Calculated properties

Q: What does DFT-HSE06 give for chromium substituting for aluminum in a-O0.625Al0.25Si0.125 (site-averaged) (remark: this method missed its lab check; a learned potential made the glass; HSE06 spreads holes too much in silica; only 2 of 6 sites gave a value)?
A: The vertical transition level (+1 → +2) relative to the valence band maximum is -0.86 eV and the vertical CTL (+1 → +2) depth from the CBM is 6.65 eV.

Q: What does DFT-HSE06 give for tin substituting for hafnium in a-O0.625Al0.25Hf0.125 (site-averaged) (remark: this method missed its lab check; a learned potential made the glass; only 1 of 6 sites gave a value)?
A: The vertical transition level (+1 → 0) relative to the valence band maximum is 2.24 eV and the vertical CTL (+1 → 0) depth from the CBM is 3.50 eV.

Task: estimate the DFT-HSE06 result for sulfur substituting for oxygen in a-O0.6364La0.1818Si0.1818 (site-averaged) (remark: this method missed its lab check; a learned potential made the glass; often inside a band).
Answer: vertical transition level (+1 → +2) relative to the valence band maximum -0.19 eV, vertical CTL (+1 → +2) depth from the CBM 6.03 eV, vertical transition level (0 → +1) relative to the valence band maximum -0.01 eV and vertical CTL (0 → +1) depth from the CBM 5.84 eV

Q: What does DFT-HSE06 give for interstitial N in amorphous TeO2 (mean over sites) (remark: this method missed its lab check; a learned potential made the glass)?
A: The vertical transition level (-1 → 0) relative to the valence band maximum is 0.28 eV, the vertical CTL (-1 → 0) depth from the CBM is 3.63 eV, the vertical transition level (-2 → -3) relative to the valence band maximum is 2.75 eV and the vertical CTL (-2 → -3) depth from the CBM is 1.17 eV.

Task: estimate the DFT-HSE06 result for bromine substituting for oxygen in a-O0.6667Ti0.3333 (site-averaged) (remark: this method missed its lab check; a learned potential made the glass; only 2 of 6 sites gave a value).
Answer: vertical transition level (-1 → 0) relative to the valence band maximum 2.58 eV and vertical CTL (-1 → 0) depth from the CBM 1.66 eV

Q: What does DFT-HSE06 give for hydrogen substituting for oxygen in a-O0.6667Si0.3333 (site-averaged) (remark: this method missed its lab check; a learned potential made the glass; HSE06 spreads holes too much in silica)?
A: The vertical transition level (0 → +1) relative to the valence band maximum is 1.83 eV, the vertical CTL (0 → +1) depth from the CBM is 5.67 eV, the vertical transition level (0 → -1) relative to the valence band maximum is 7.32 eV, the vertical CTL (0 → -1) depth from the CBM is 0.17 eV, the vertical transition level (-1 → 0) relative to the valence band maximum is 3.36 eV and the vertical CTL (-1 → 0) depth from the CBM is 4.13 eV.

Q: What does DFT-HSE06 give for tungsten substituting for aluminum in a-O0.5714Al0.2857Mg0.1429 (site-averaged) (remark: this method missed its lab check; a learned potential made the glass; only 3 of 6 sites gave a value; often inside a band)?
A: The vertical transition level (0 → -1) relative to the valence band maximum is 5.47 eV and the vertical CTL (0 → -1) depth from the CBM is -0.33 eV.

Q: What does DFT-HSE06 give for antimony substituting for germanium in a-O0.6667Ge0.3333 (site-averaged) (remark: this method missed its lab check; a learned potential made the glass)?
A: The vertical transition level (+1 → 0) relative to the valence band maximum is 4.77 eV, the vertical CTL (+1 → 0) depth from the CBM is 0.46 eV, the vertical transition level (0 → +1) relative to the valence band maximum is 1.31 eV, the vertical CTL (0 → +1) depth from the CBM is 3.92 eV, the vertical transition level (0 → -1) relative to the valence band maximum is 4.86 eV and the vertical CTL (0 → -1) depth from the CBM is 0.36 eV.